compound & symmetry & system & theory & result & measured \\
\hline
Mn$_{2}$InSbO$_{6}$ & R3 & - & r2SCAN+U & mass density 6.16 g/cc & - \\
trisilver phosphate & Cm & - & r2SCAN & mass density 6.19 g/cc; energy of cohesion 4.13 eV/atom & Ag3PO4 (cubic, P-43n): density 6.37 g/cm³ (298 K) \\
PbSb$_{2}$Te$_{4}$ & R$\bar{3}$m & 2D form, 1 layer & LDA & cleaving energy 0.31 J m⁻² & - \\
W$_{4}$Ti & R$\bar{3}$m & - & PBEsol & bulk resistivity at room temperature 5.7 uOhm cm & - \\
TiVB$_{3}$ & Cmcm & - & r2SCAN & shear modulus 256.3 GPa; E 585 GPa & - \\
MgCdC & F$\bar{4}$3m & - & r2SCAN & calculated band gap 0.00 eV & - \\
nickel diphosphide & Pnnm & - & r2SCAN & mass density 4.87 g/cc; energy relative to competing phases -57 meV/atom; energy of cohesion 4.24 eV/atom; DOS at the Fermi level 0.19 per eV per atom & NiP2 (C2/c): density 4.62 g/cm³ \\
LiAu2 & I4/mmm & - & r2SCAN & heat of formation -0.36 eV/atom & - \\
Ba3Ir4Tl4 & I-43m & - & r2SCAN & mass density 11.26 g/cc; energy of cohesion 4.12 eV/atom; DOS at the Fermi level 0.89 per eV per atom & - \\
NbTcCl$_{6}$ & C2 & - & r2SCAN+rVV10 & mass density 3.80 g/cc; energy relative to competing phases 16 meV/atom; energy of cohesion 3.99 eV/atom & - \\
ordered Sn$_{0.5}$Ge$_{0.5}$O & Pmma & - & r2SCAN+rVV10 & mass density 6.01 g/cc; energy relative to competing phases 188 meV/atom; energy of cohesion 4.58 eV/atom & - \\
ordered Cs$_{0.25}$K$_{0.75}$I & Pm$\bar{3}$m & - & PET-OMAD-S (machine-learned potential) & polycrystalline shear wave velocity 1.216 km/s; Debye temperature Θ$_{D}$ from the average sound velocity 112.3 K & - \\
PtPbBi & P2$_{1}$3 & - & r2SCAN+rVV10 & mass density 13.27 g/cc; energy of cohesion 4.11 eV/atom; DOS at the Fermi level 0.645 per eV per atom & - \\
Al$_{2}$BN$_{3}$ & I$\bar{4}$m2 & - & PET-OMat-S (machine-learned potential) & lattice thermal conductivity (κ$_{xx}$ + κ$_{yy}$ + κ$_{zz}$)/3 at room temperature 38.38 W m⁻¹ K⁻¹; κ$_{lat}$ ⊥ c at room temperature 42.97 W m⁻¹ K⁻¹; c-axis component of the lattice thermal conductivity tensor at room temperature 29.19 W m⁻¹ K⁻¹; mean phonon thermal conductivity κ$_{ph}$ at room temperature, excluding phonon-isotope scattering 38.70 W m⁻¹ K⁻¹ & - \\
NaLuHg$_{2}$O$_{4}$ & P2/c & - & r2SCAN & highest zone-centre vibrational wavenumber excluding the longitudinal-optical (LO) shift 705 1/cm; ν (strongest Raman line) 705 1/cm; differential Raman cross-section per unit volume of the most intense peak above 50 cm⁻¹ 1210.9 10⁻⁹ per cm and steradian; total Raman efficiency S$_{tot}$ for shifts above 50 cm⁻¹ without LO lines 2026.0 10⁻⁹ per cm and steradian; area of the strongest Raman peak normalized to the total area above 50 cm⁻¹ (LO phonons omitted) 60 % & - \\
orthorhombic SrPbO3 & Pnma & - & r2SCAN & mass density 7.71 g/cc; energy relative to competing phases -23 meV/atom; energy of cohesion 4.56 eV/atom & density 7.79 g/cm³ (orthorhombic distorted perovskite) \\
ordered Ta$_{0.25}$Nb$_{0.75}$ & Fm$\bar{3}$m & - & PBEsol & B$_{0}$ 189 GPa & - \\
Cs2SrPb & Fm-3m & - & r2SCAN+rVV10 & mass density 4.70 g/cc; energy relative to competing phases 449 meV/atom; energy of cohesion 1.57 eV/atom; DOS at the Fermi level 0.57 per eV per atom & - \\
cubic perovskite caesium tin chloride & - & - & G0W0 from r2SCAN & calculated difference between the direct and fundamental G0W0 band gaps without excitonic effects 0.00 eV & - \\
La2SnS4 & Cc & - & r2SCAN+rVV10 & mass density 5.12 g/cc; energy relative to competing phases 43 meV/atom; energy of cohesion 5.38 eV/atom & - \\
Ru$_{2}$Pt & P6$_{3}$/mmc & - & r2SCAN & near-Fermi-level density of states (DOS, window half-width ≈ 0.2 eV) 1.109 states/eV per atom & - \\
HfO2 & P42/nmc & +1.5% uniaxial strain along [100] & PBE & lowest Γ-point phonon frequency excluding acoustic modes (imaginary reported as negative) -78.23 1/cm & - \\
InAuAgSn & P3m1 & - & PBE & heat of formation -0.12 eV/atom & - \\
Cs2CdI4 & Fd-3m & - & r2SCAN+rVV10 & mass density 3.94 g/cc; energy relative to competing phases 102 meV/atom; energy of cohesion 2.49 eV/atom & - \\